Computed values

formula; symmetry; system; method; ΔE vs. competing phases (all Li extracted) [meV atom⁻¹]; E_hull after complete Li extraction [meV atom⁻¹]
Li2Mn2S3O12; I-4; element: Li; the removal of an element (r²SCAN+U, with a rival that only a learned potential relaxed), in part estimated by learned potentials; 54; 54